[r2SCAN+rVV10] amorphous yttrium zirconium hafnium tantalum oxide (Zr/(Y+Zr+Hf+Ta) = 0.19, Hf/(Y+Zr+Hf+Ta) = 0.1, Ta/(Y+Zr+Hf+Ta) = 0.06) (remark: a learned potential made the glass): minimum thermal conductivity at 300 K (Cahill-Pohl model) = 0.93 W/m·K, κ_min (Cahill-Pohl, high-T limit) = 1.0 W/m·K, longitudinal acoustic velocity = 5.35 km/s, vT = 2.70 km/s
[PBEsol] BaNiZn in P-6m2: orientationally averaged ρλ figure of merit = 19.70 10⁻¹⁶ Ω m², product of resistivity and electron mean free path in the ab plane = 19.00 10⁻¹⁶ Ω m², bulk resistivity × MFP, c direction = 21.29 10⁻¹⁶ Ω m², Poisson's ratio (Hill) = 0.337, polycrystalline longitudinal elastic wave velocity vl = 3.420 km/s, polycrystalline shear wave velocity = 1.696 km/s
[r2SCAN+rVV10] InAlSe3 in Cmc21, temperature: 600 K: 50% quantile of the κL-weighted phonon frequency distribution for a 100 nm grain size = 37 cm-1, 90% quantile of the κL-weighted phonon frequency distribution for a 100 nm grain size = 110 cm-1
[r2SCAN] Th5PSe4 in I4/m: B0 = 106 GPa
[r2SCAN] Co3Rh in Pmm2: real permittivity ε′ at 633 nm = -9.1, imaginary part of the dielectric function at 633 nm = 34
[r2SCAN+rVV10 with HSE06 band edges] AgScP2Se6 in P-31c, hydrogen interstitial: trap level Et − Ev (-1/+1) = 1.01 eV, trap depth Ec − Et (-1/+1) = 1.38 eV
[r2SCAN+rVV10] amorphous As39Se55S6 (remark: a learned potential made the glass): constant-volume specific heat (harmonic approximation, 500 K) = 0.328 J g⁻¹ K⁻¹, constant-volume specific heat (harmonic approximation, 600 K) = 0.330 J g⁻¹ K⁻¹
[r2SCANh] Li2Ta4O11 in R-3c: computed energy band gap = 4.83 eV
[r2SCAN+rVV10] KUS3 in Pm-3m: convex hull distance ΔE_hull = 13 meV/atom, cohesive energy per atom = 4.83 eV/atom, density ρ = 4.49 g/cm³
[HLE16] macedonite (lead titanate), -0.75% [110] uniaxial strain: computed min. direct gap = 2.611 eV
[r2SCAN] Ni2RhPt3 in P4/mmm: occupation n_3d per Ni atom = 8.7, centroid of the occupied Ni 3d PDOS (EF = 0) = -2.08 eV, occupation n_4d per Rh atom = 8.2, centroid of the occupied Rh 4d PDOS (EF = 0) = -2.72 eV, occupation n_5d per Pt atom = 9.0, centroid of the occupied Pt 5d PDOS (EF = 0) = -3.69 eV
[r2SCAN with HSE06 band edges] CuNb3O8 in P21/c, Dy on Cu's site, in the growth that favours it most (remark: further charges may be stable): formation energy at the VBM for charge state +2 = -0.03 eV, formation energy at the VBM for charge state +1 = 1.44 eV
[r2SCAN] La8CoRh2 in C2/m: m(Co) = 0.11 μB
[r2SCAN] LaYZr2 in P4mm: elastic stiffness constant C11 = 75.9 GPa, elastic stiffness constant C12 = 50.8 GPa, elastic stiffness constant C13 = 25.5 GPa, elastic stiffness constant C33 = 40.3 GPa, elastic stiffness constant C44 = 19.9 GPa, elastic stiffness constant C66 = 24.6 GPa
[PBEsol] La2Pt3InGa4 in C222, substitutional cadmium impurity at the gallium site (site 1 of 3), 1-in-12 replacement: D(E) averaged from about 0.4 eV below to about 0.4 eV above EF = 0.583 states/eV per atom
[optB88-vdW] Rh2CuAl3 in P3m1: D(E) averaged from about 0.2 eV below to about 0.2 eV above EF = 0.561 states/eV per atom